First-principles data

## TiN, -2% uniaxial strain along [111]
MEAM (force field) results
strain energy Es: 5.628 meV atom⁻¹
σ_uniaxial (tensile > 0): -9.447 GPa

## SnHfSr₂O₆ [P2₁/c, #14]
r²SCAN results
r2SCAN electronic dielectric constant: 4.00

## La₂Ca₃Ge₃ [P6₃/mcm, #193]
GGA-PBE results
calculated band gap: 0.00 eV

## RbMnO2 [C2/m]
r2SCAN+rVV10 results
largest atomic magnetic moment: 3.24 μB
μ_0M_s: 0.00 T
energy advantage of parallel spin alignment over the best alternative arrangement: -61 meV per magnetic atom